Calculated properties

CoAl6 (space group R-3m) | PBEsol+DMFT | linear specific heat coefficient γ 13.573 mJ/(mol K²)
Mg$_2$Ni$_6$C (space group No. 225) | r2SCAN | E above hull 0.0 meV/atom | energy of cohesion 4.51 eV atom⁻¹ | density of states at the Fermi energy 0.09 per eV per atom | unenhanced Sommerfeld coefficient γ 1.98 mJ/(mol K²) | ρ$_{calc}$ 6.94 g/cm^3
Ba$_2$Au$_3$ (space group No. 63) | r2SCAN | E above hull 5 meV/atom | energy of cohesion 3.67 eV atom⁻¹ | density of states at the Fermi energy 0.53 per eV per atom | unenhanced Sommerfeld coefficient γ 6.30 mJ/(mol K²) | ρ$_{calc}$ 9.31 g/cm^3 | ΔE$_f$ with SOC -0.784 eV atom⁻¹
SrV2O6 (space group C2/c) | r2SCAN | phonon entropy S$_{ph}$(50 K) 27.9 J/(mol K) | phonon entropy S$_{ph}$(100 K) 70.2 J/(mol K) | phonon entropy S$_{ph}$(200 K) 146.7 J/(mol K) | phonon entropy S$_{ph}$(298 K) 207.0 J/(mol K) | phonon entropy S$_{ph}$(600 K) 337.5 J/(mol K) | phonon entropy S$_{ph}$(1000 K) 444.6 J/(mol K)
Cs2In3 (space group I4/mmm) | r2SCAN | E above hull 0.0 meV/atom | energy of cohesion 2.02 eV atom⁻¹ | density of states at the Fermi energy 0.03 per eV per atom | unenhanced Sommerfeld coefficient γ 0.35 mJ/(mol K²) | ρ$_{calc}$ 4.97 g/cm^3
LaCrFeC$_2$ (space group No. 119) | r2SCAN | E above hull 90 meV/atom | energy of cohesion 5.58 eV atom⁻¹ | density of states at the Fermi energy 0.44 per eV per atom | unenhanced Sommerfeld coefficient γ 5.15 mJ/(mol K²) | ρ$_{calc}$ 6.92 g/cm^3
CaAu$_2$Si$_2$ (space group No. 139) | r2SCAN | E above hull 0.0 meV/atom | energy of cohesion 4.16 eV atom⁻¹ | density of states at the Fermi energy 0.26 per eV per atom | unenhanced Sommerfeld coefficient γ 3.05 mJ/(mol K²) | ρ$_{calc}$ 8.63 g/cm^3 | ΔE$_f$ with SOC -0.530 eV atom⁻¹
Hf2Se3S (space group Pmn21) | r2SCAN+rVV10 | phonon entropy S$_{ph}$(50 K) 28.2 J/(mol K) | phonon entropy S$_{ph}$(100 K) 78.6 J/(mol K) | phonon entropy S$_{ph}$(200 K) 159.6 J/(mol K) | phonon entropy S$_{ph}$(298 K) 214.8 J/(mol K) | phonon entropy S$_{ph}$(600 K) 316.2 J/(mol K) | phonon entropy S$_{ph}$(1000 K) 391.8 J/(mol K)
Hf$_4$NiAl (space group No. 97) | PBEsol+DMFT | linear specific heat coefficient γ 17.550 mJ/(mol K²)
Ir$_3$Te$_2$Se$_6$ (space group No. 148) | r2SCAN | E above hull 42 meV/atom | energy of cohesion 4.04 eV atom⁻¹ | density of states at the Fermi energy 0.38 per eV per atom | unenhanced Sommerfeld coefficient γ 9.8 mJ/(mol K²) | ρ$_{calc}$ 9.11 g/cm^3 | ΔE$_f$ with SOC -0.293 eV atom⁻¹
Sr3Ca (space group Pm-3m) | r2SCAN | E above hull 21 meV/atom | energy of cohesion 1.85 eV atom⁻¹ | density of states at the Fermi energy 0.81 per eV per atom | unenhanced Sommerfeld coefficient γ 7.60 mJ/(mol K²) | ρ$_{calc}$ 2.36 g/cm^3
La$_4$IrSe$_2$S (space group No. 10) | r2SCAN+rVV10 | E above hull 16 meV/atom | energy of cohesion 6.06 eV atom⁻¹ | density of states at the Fermi energy 0.63 per eV per atom | unenhanced Sommerfeld coefficient γ 11.92 mJ/(mol K²) | ρ$_{calc}$ 7.08 g/cm^3 | ΔE$_f$ with SOC -1.926 eV atom⁻¹
GaAlN$_2$ (space group No. 156) | PBEsol | lowest zone-center optical phonon frequency (negative if imaginary) 181.0 cm⁻¹ | isotropically averaged linear thermal expansion coefficient (TEC) at 300 K 3.331 10⁻⁶/K | α$_{⊥c}$(300 K) 3.440 10⁻⁶/K | linear thermal expansion coefficient parallel to the c axis at 300 K 3.113 10⁻⁶/K | mode-averaged Grüneisen parameter at T = 300 K 0.780 | molar heat capacity at constant pressure and 300 K 66.36 J/(mol K)
Ba$_4$FeOs$_2$O$_{12}$ (space group No. 166) | r2SCAN | E above hull 0.0 meV/atom | energy of cohesion 5.51 eV atom⁻¹ | density of states at the Fermi energy 0.39 per eV per atom | unenhanced Sommerfeld coefficient γ 17.7 mJ/(mol K²) | ρ$_{calc}$ 7.57 g/cm^3 | ΔE$_f$ with SOC -2.186 eV atom⁻¹
SrCaYBiO$_6$ (space group No. 2) | r2SCAN | phonon entropy S$_{ph}$(50 K) 17 J/(mol K) | phonon entropy S$_{ph}$(100 K) 63 J/(mol K) | phonon entropy S$_{ph}$(200 K) 157 J/(mol K) | phonon entropy S$_{ph}$(298 K) 233 J/(mol K) | phonon entropy S$_{ph}$(600 K) 390 J/(mol K) | phonon entropy S$_{ph}$(1000 K) 513 J/(mol K)
CrFe$_2$GaC (space group No. 123) | r2SCAN | E above hull 141 meV/atom | energy of cohesion 4.61 eV atom⁻¹ | density of states at the Fermi energy 0.58 per eV per atom | unenhanced Sommerfeld coefficient γ 6.85 mJ/(mol K²) | ρ$_{calc}$ 7.24 g/cm^3
amorphous Ge17Te83 | r2SCAN+rVV10 (remark: a learned potential made the glass) | lattice vibrational entropy at 300 K 5.98 k_B per atom | ZPVE 18.2 meV/atom
La$_4$AlSn$_8$ (space group No. 25) | r2SCAN | E above hull 17 meV/atom | energy of cohesion 4.15 eV atom⁻¹ | density of states at the Fermi energy 0.34 per eV per atom | unenhanced Sommerfeld coefficient γ 10.4 mJ/(mol K²) | ρ$_{calc}$ 6.74 g/cm^3 | ΔE$_f$ with SOC -0.656 eV atom⁻¹
Ce$_4$Pd$_{10}$In$_{21}$ (space group No. 12) | r2SCAN | E above hull 0.0 meV/atom | energy of cohesion 3.69 eV atom⁻¹ | density of states at the Fermi energy 0.34 per eV per atom | unenhanced Sommerfeld coefficient γ 28.4 mJ/(mol K²) | ρ$_{calc}$ 8.89 g/cm^3
Y$_8$RuAl$_3$ (space group No. 186) | r2SCAN | E above hull 2 meV/atom | energy of cohesion 4.52 eV atom⁻¹ | density of states at the Fermi energy 0.80 per eV per atom | unenhanced Sommerfeld coefficient γ 22.7 mJ/(mol K²) | ρ$_{calc}$ 4.68 g/cm^3
FeRhPdCu (space group No. 216) | r2SCAN | E above hull 49 meV/atom | energy of cohesion 4.67 eV atom⁻¹ | density of states at the Fermi energy 0.30 per eV per atom | unenhanced Sommerfeld coefficient γ 2.88 mJ/(mol K²) | ρ$_{calc}$ 10.32 g/cm^3
CoPdNi$_5$ (space group No. 44) | PBEsol+DMFT | linear specific heat coefficient γ 181.09 mJ/(mol K²)
Zn$_2$RhO$_4$ (space group No. 91) | r2SCAN | E above hull 55 meV/atom | energy of cohesion 4.11 eV atom⁻¹ | density of states at the Fermi energy 0.16 per eV per atom | unenhanced Sommerfeld coefficient γ 2.73 mJ/(mol K²) | ρ$_{calc}$ 6.48 g/cm^3
antimony phosphide (SbP) (space group No. 5) | r2SCAN+rVV10 | E above hull 146 meV/atom | energy of cohesion 3.03 eV atom⁻¹ | density of states at the Fermi energy 0.21 per eV per atom | unenhanced Sommerfeld coefficient γ 0.98 mJ/(mol K²) | ρ$_{calc}$ 4.67 g/cm^3 | ΔE$_f$ with SOC 0.148 eV atom⁻¹
LaYAl2 (space group Imm2) | r2SCAN | E above hull 83 meV/atom | energy of cohesion 4.20 eV atom⁻¹ | density of states at the Fermi energy 0.46 per eV per atom | unenhanced Sommerfeld coefficient γ 4.36 mJ/(mol K²) | ρ$_{calc}$ 4.55 g/cm^3
Na$_2$LaBr$_4$ (space group No. 74) | r2SCAN+rVV10 | E above hull 102 meV/atom | energy of cohesion 3.59 eV atom⁻¹ | density of states at the Fermi energy 0.29 per eV per atom | unenhanced Sommerfeld coefficient γ 4.83 mJ/(mol K²) | ρ$_{calc}$ 3.71 g/cm^3
Mn2Rh (space group I4/mmm) | r2SCAN, harmonic | high-to-low edge ratio of the lowest-lying vibrational band gap at the r2SCAN level (1 if no gap opens) 1 | zero-point energy E$_{ZP}$ from r2SCAN phonons 33.9 meV/atom | entropy of lattice vibrations at 298 K at the r2SCAN level 90.6 J/(mol K)
Zr$_2$CrPd (space group No. 123) | r2SCAN | E above hull 118 meV/atom | energy of cohesion 4.99 eV atom⁻¹ | density of states at the Fermi energy 0.70 per eV per atom | unenhanced Sommerfeld coefficient γ 6.56 mJ/(mol K²) | ρ$_{calc}$ 7.79 g/cm^3
In2CrTe4 (space group P-3m1) | r2SCAN+rVV10 | E above hull 38 meV/atom | energy of cohesion 3.12 eV atom⁻¹ | density of states at the Fermi energy 0.30 per eV per atom | unenhanced Sommerfeld coefficient γ 4.90 mJ/(mol K²) | ρ$_{calc}$ 5.71 g/cm^3 | ΔE$_f$ with SOC -0.395 eV atom⁻¹
W$_2$Ni (space group No. 140) | PBEsol+DMFT | linear specific heat coefficient γ 8.355 mJ/(mol K²)
Au2Bi with Ga on 2 of 8 Bi sites | r2SCAN (remark: it fails the test of stability) | relative formation volume -2.94 % | formation enthalpy ΔH$_f$ 0.0306 eV/atom | energy with respect to the most stable combination of other phases 0.0670 eV/atom
Ca2Mn2O2SeS (space group Cm) | r2SCAN | constant-volume heat capacity at 50 K 41.6 J/(mol K) | constant-volume heat capacity at 100 K 98.4 J/(mol K) | constant-volume heat capacity at 200 K 154.4 J/(mol K) | constant-volume heat capacity at 298 K 175.2 J/(mol K) | constant-volume heat capacity at 600 K 192.8 J/(mol K) | constant-volume heat capacity at 1000 K 196.8 J/(mol K)